Calculated properties

| formula | symmetry | system | functional | remark | result |
|---|---|---|---|---|---|
| magnesium silicon diphosphide(010) surface | Pna2₁, No. 33 | terminated by P over MgSi | r2SCAN | - | surface energy γ 0.83 J/m^2 |
| Rb₂LiVCl₆ | C2/m, No. 12 | - | r2SCAN+U | - | theoretical direct gap Eg^dir 1.45 eV |
| HgCd2Se2S | Cmc21 | - | r2SCAN + spin-orbit coupling | The undoped crystal's own electrons and holes change the coefficient by 10 μV/K or more up to 10¹⁸ per cm³ at 600 K and up to 10¹⁹ at 900 K, and the second set's often at heavier doping and lower temperature too. Those values, of which some even have their sign reversed, hang on the gap, and on giving electrons and holes the same relaxation time. r2SCAN usually makes a gap too narrow. HSE06 gives these bands a gap of 1.11 eV | undoped conductivity σ along lattice vector a divided by scattering time τ at 600 K 0.0075 ×10¹⁸ per Ω m s; undoped conductivity σ along lattice vector a divided by scattering time τ at 900 K 0.11 ×10¹⁸ per Ω m s; intrinsic b-axis conductivity normalised by the relaxation time τ at 600 K 0.0079 ×10¹⁸ per Ω m s; intrinsic b-axis conductivity normalised by the relaxation time τ at 900 K 0.11 ×10¹⁸ per Ω m s; σcc/τ at zero doping and T = 600 K 0.0084 ×10¹⁸ per Ω m s; σcc/τ at zero doping and T = 900 K 0.12 ×10¹⁸ per Ω m s |
| Sr₂ZrPd₃Sb₄ | P4̄m2, No. 115 | - | r2SCAN | - | 4d-projected electron count per Zr site in the occupied bands 3.1; centroid of the occupied Zr 4d PDOS (EF = 0) -2.31 eV; 4d-projected electron count per Pd site in the occupied bands 9.4; centroid of the occupied Pd 4d PDOS (EF = 0) -3.30 eV; 5s-projected electron count per Sb site in the occupied bands 1.7; centroid of the occupied Sb 5s PDOS (EF = 0) -9.87 eV |
| Cs₂AuF₆ | I4/mmm, No. 139 | - | r2SCAN shifted to the HSE06 gap | - | static index of refraction (electronic only) 1.62; optical permittivity ε_opt 2.64; RI at 589 nm 1.69; double refraction at long wavelengths 0.014; birefringence Δn at 589 nm 0.053; lowest photon energy with direct absorption coefficient α_dir ≥ 1 μm⁻¹ 2.18 eV |
| BiSc₄IrSb₄I₃₀ | P1, No. 1 | - | r2SCAN+rVV10 | - | formation energy per atom -0.78 eV per atom |
| Cu8Zn | I4/mmm | - | r2SCAN | - | interband ε2 at 3 eV 6.2; interband ε2 at 5 eV 7.3 |
| La₂NiCuO₆ | - | (112̄0) slab, ~11 Å thick | HSE06 | - | D(E) averaged from about 0.2 eV below to about 0.2 eV above EF 0.180 states/eV per atom |
| Ni6AlAs | P4/mmm | - | r2SCAN | - | elastic stiffness C11 286 GPa; elastic stiffness C12 179 GPa; elastic stiffness C13 156 GPa; elastic stiffness C33 295 GPa; elastic stiffness C44 115 GPa; elastic stiffness C66 124 GPa |
| calcium zirconium selenide | P6₃/mmc, No. 194 | - | r2SCAN+rVV10 | - | interband ε2 at 0.5 eV 8.9; interband ε2 at 0.75 eV 5.7; interband ε2 at 1 eV 12; interband ε2 at 1.25 eV 6.1; interband ε2 at 1.5 eV 4.0; interband ε2 at 2 eV 6.8 |
| Pd₃Ag₂Ga₈ | P2/m, No. 10 | - | r2SCAN | - | intraband plasma frequency 5.14 eV; root mean square (RMS) electron velocity on the Fermi surface 7.61 ×10⁵ m/s; ρλ 15.1 ×10⁻¹⁶ Ω m²; smallest principal plasma frequency 4.47 eV; ħω_p (max) 5.88 eV; product of resistivity and electron mean free path along the most favourable axis 12.1 ×10⁻¹⁶ Ω m² |
| YPt2 | Fd-3m | (111) surface, ending in half a plane of Y over Pt and, on the other side, ending in half a plane of Y over 3 Pt | r2SCAN | - | avg. surface energy γs 1.64 J/m^2; tensile surface stress averaged over both faces and all in-plane directions 0.4 N/m |